{"compound": "tetragonal Ge2CO2", "space_group": "#119", "method": "r2SCAN+D3(BJ)", "unit cell volume [Å³]": 117.0, "number of formula units Z": 2}
{"compound": "monoclinic YPdGe2", "space_group": "#11", "method": "r2SCAN+D3(BJ)-ATM", "volume of the conventional unit cell [Å³]": 153.3, "number of formula units Z": 2, "volume per atom [Å³]": 19.16}